{"formula": "Mn3TiP6Te2O24", "sg": "R3, no. 146", "xc": "r2SCAN+U", "effective density of valence states at 300 K [per cm³]": 1.1e+21, "distance to the next valence band of its spin [eV]": 0.00, "distance to the valence top of the other spin [eV]": 0.05}
{"formula": "K2AmCl8", "sg": "C2/m, no. 12", "xc": "r2SCAN+rVV10", "effective density of valence states at 300 K [per cm³]": 4.1e+20, "distance to the next valence band of its spin [eV]": 0.00, "distance to the valence top of the other spin [eV]": 0.17}
{"formula": "SFMO", "sg": "P21/c, no. 14", "xc": "r2SCAN+U", "effective density of valence states at 300 K [per cm³]": 6.2e+19, "distance to the next valence band of its spin [eV]": 0.08, "distance to the valence top of the other spin [eV]": 1.15}
{"formula": "CaTiV(PO4)3", "sg": "Cc, no. 9", "xc": "r2SCAN+U", "effective density of valence states at 300 K [per cm³]": 5.1e+20, "distance to the next valence band of its spin [eV]": 0.00, "distance to the valence top of the other spin [eV]": 1.69}